r2SCAN+rVV10 gives NpCsS3 in No. 221 a total spin moment per formula unit of 2.0 μB.
r²SCAN gives Co20Mn18ThLu in No. 87 a magnetic moment per formula unit of 79.04 μB.
PBE gives RbLaS2 in R-3m a magnetic moment per formula unit of 0.00 μB.
r²SCAN gives Ca2CdO3 in P-3m1 a magnetic moment of 0.00 μB per formula unit.